DFT results

- ZnAs2F8 (C2/c): r2SCAN+rVV10 area-normalized exfoliation energy 15.9 meV/Å^2, layer exfoliation energy (ΔE_exf) 42 meV atom⁻¹, IE (monolayer) 7.58 eV, depth of the monolayer conduction band minimum below the vacuum level 2.01 eV, layer thickness between outermost atomic planes 2.80 Å
- intermetallic Sc3Mo4(02-27) surface (R-3m, No. 166): r2SCAN surface energy σ 1.71 J m⁻²
- BaYAgTeSe2 (Cmcm, No. 63), electrons as charge carriers: HSE06+SOC thermopower S with 1e+18 carriers/cm³ at 300 K -469 μV K⁻¹, thermopower S with 1e+19 carriers/cm³ at 300 K -274 μV K⁻¹, thermopower S with 1e+20 carriers/cm³ at 300 K -104 μV K⁻¹, thermopower S with 1e+21 carriers/cm³ at 300 K -25 μV K⁻¹
- NaAgN2O6 (R-3, No. 148): HSE06 theoretical band-gap energy 3.97 eV
- Hf3S2SeTe3, neutral S vacancy in a sheet, 36-atom cell: HSE06 (remark: doubtful: the k-mesh, or the interpolation on it, may be too coarse) theoretical max. energy gap near EF 0.642 eV, total spin magnetic moment of the cell 0.000 Bohr magnetons, largest atomic spin magnetic moment 0.000 Bohr magnetons
- CsLiSO3·2H2O (Cm, No. 8), hole-type charge carriers: HSE06+SOC largest ratio of power factor to scattering time at 300 K 12 ×10¹⁰ W/(m K² s), largest ratio of power factor to scattering time at 600 K 16 ×10¹⁰ W/(m K² s), largest ratio of power factor to scattering time at 900 K 15 ×10¹⁰ W/(m K² s)
- NiCoP2S6 (C2, No. 5): HSE06 theoretical min. direct gap 2.89 eV
- 15R-SiC (R3m, No. 160): r2SCAN average linear CTE at 1000 K 5.0 ppm/°C, average linear CTE at 1300 K 5.2 ppm/°C
- KMnW2O8 (C2/m): r2SCAN+U convex hull distance ΔE_hull 59 meV atom⁻¹, density 4.92 g/cc
- rhodium aluminum silicide (Rh2AlSi2) (P-3m1, No. 164), constrained to the Ni2AlSi2 lattice: r2SCAN mean density of states in a window of roughly ±0.2 eV centred on EF 0.177 states/eV per atom
- C10H12CuN4O6S2 (P-1, No. 2): r2SCAN+rVV10 3d orbital population per Cu atom (occupied states) 9.3, VBM-referenced center of mass of the occupied Cu 3d partial DOS -2.76 eV, 2p orbital population per C atom (occupied states) 2.4, VBM-referenced center of mass of the occupied C 2p partial DOS -6.27 eV, 2p orbital population per O atom (occupied states) 4.7, VBM-referenced center of mass of the occupied O 2p partial DOS -4.44 eV
- RbH4Cl (Pmmn): r2SCAN average volume per atom 17.2 A^3/atom
- intermetallic Nb2V2Mo3 (C2/m, No. 12): r2SCAN DOS(EF) 0.73 per eV per atom
- intermetallic Ta2CrMn (Fm-3m, No. 225): r2SCAN magnetisation μ0M 0.15 T, spin polarization ratio at the Fermi level -60 %
- ScZn2 (P-3m1): PET-OMAD-S (machine-learned potential) softest optical mode frequency at q = 0 (negative if unstable) 93.85 cm-1
- sodium manganese fluoride (NaMnF3) (Pnma, No. 62): LDA (remark: in its own antiferromagnetic order) magnetization M 0.00 Bohr magnetons per atom